Simulation summary

| crystal | symmetry | case | method | remark | result |
|---|---|---|---|---|---|
| trigonal Cs3Cd2GeCl9 | P-3m1 | - | r2SCAN+rVV10 | - | electron band mass 0.32 mₑ |
| trigonal GaAl3AsSb3 | P3m1 | - | DFT-LDA | - | N(E) within ~0.2 eV of EF 0.039 states/eV per atom |
| chalcopyrite BeSiAs2 | - | - | r²SCAN | - | cell volume per atom 19.0 Å³/atom |
| KAsSeTe | R3m | - | PET-MAD-S 1.6 (machine-learned potential) | - | lowest ω_opt(Γ) (< 0 if imaginary) 37.72 cm^-1 |
| triclinic Nb2Se9 | P-1 | - | r2SCAN+rVV10 | - | calculated band gap Eg 0.90 eV |
| hexagonal Ti6In2P | P-62m | - | r²SCAN | - | In-site Vzz 18.3 ×10²¹ V/m²; ηQ(In) 0.00; absolute value of eQV_zz/h at the indium nucleus 342 MHz; position of the highest-frequency peak in the indium NQR spectrum 57.0 MHz; P-site Vzz -2.26 ×10²¹ V/m²; ηQ(P) 0.00 |
| breathing pyrochlore CuInCr4Se8 | - | - | r²SCAN | - | vib. free energy (50 K) 32 meV atom⁻¹; vib. free energy (100 K) 28 meV atom⁻¹; vib. free energy (200 K) 10 meV atom⁻¹; vib. free energy (298 K) -19 meV atom⁻¹; vib. free energy (600 K) -151 meV atom⁻¹; vib. free energy (1000 K) -385 meV atom⁻¹ |
| monoclinic Au2Al2SeS3 | C2 | on the lattice of Ag2Al2SeS3 | HISS | - | calculated band gap Eg 2.87 eV |
| SrOs4B4 | P42/n | - | r²SCAN | - | formation energy per atom -0.28 eV/atom |
| rhombohedral MgHfN2 | R-3m | at 600 K | r²SCAN | - | median free path of the heat carriers 15 nm; v_median of heat-carrying phonons 3.8 km/s; median phonon scattering time for heat-carrying modes 4.0 ps |
| Zr2VAl3 | P63/mmc | - | r²SCAN | - | formation energy per atom -0.51 eV/atom |
| tetragonal Li7AsN4 | P42/nmc | - | r2SCAN shifted to the HSE06 gap | - | zero-frequency electronic refractive index 2.03; clamped-ion dielectric permittivity ε(∞) 4.11; optical constant n at 589 nm 2.08; long-wavelength birefringence 0.026; optical anisotropy Δn (589 nm) 0.030; νd 28 |
| hexagonal Hf2N2Se | P63/mmc | H_i center | DD-RSH-CAM | - | trap level Et − Ev (1-/1+) 1.11 eV; trap depth Ec − Et (1-/1+) 0.44 eV |
| tetragonal Ba2Au3ZnSb4 | P-4m2 | - | r2SCAN+rVV10 | - | real dielectric function ε1(633 nm) 3.5; imaginary relative permittivity (2nk) at 633 nm 15 |
| tetragonal LaRuNiGa2 | P4/nmm | - | r²SCAN | - | N(E) within ~0.4 eV of EF 0.648 states/eV per atom |
| Ba3InS4Cl | I4/mcm | - | r2SCAN+rVV10 | - | stiffness coefficient c11 68.4 GPa; stiffness coefficient c12 26.3 GPa; stiffness coefficient c13 31.1 GPa; stiffness coefficient c33 82.7 GPa; stiffness coefficient c44 29.7 GPa; stiffness coefficient c66 26.5 GPa |
| KH2F3 | C2/c | - | r²SCAN | - | mh* (2° from a*) 9.9 mₑ; mh* (2° from c) 28 mₑ; hole effective mass along the b axis 43 mₑ |
| trigonal Ca2In2S5 | P-3m1 | two-dimensional structure, 2 layers | PET-OMAD-S+D3(BJ) (machine-learned potential) | - | cleavage energy Ecl 0.44 J/m² |
| monoclinic benzene (C6H6) | P21/c | - | DD-RSH-CAM | - | calculated lowest direct bandgap 7.298 eV |
| C30H36N2O2 | P-1 | - | r2SCAN+rVV10 | - | hole effective mass along the b axis 2.9 mₑ; valence-band hole effective mass at an angle of 2° to a 4.2 mₑ |
| tetragonal MgTaNi2 | P4/mmm | - | r²SCAN | - | ωp 5.28 eV; rms band velocity at the Fermi level 4.79 ×10⁵ m/s; product of resistivity and mean free path 8.88 ×10⁻¹⁶ Ω m²; ωp,min 4.42 eV; largest principal plasma frequency 5.66 eV; ρ0λ along the best axis 7.36 ×10⁻¹⁶ Ω m² |
| PbZrO3(100) with a TaB2(10-11) overlayer | - | - | r2SCAN+rVV10 | this method failed a lab check: work of separation | ideal work of separation 1.00 J/m² |
| tetragonal TiMnH | P4/nmm | - | r²SCAN | - | density 5.35 g/cm³; atomization energy per atom 3.69 eV/atom; D(EF) 0.53 per eV per atom |
| ClI | P21/c | - | mBJ | - | calculated lowest direct bandgap 1.638 eV |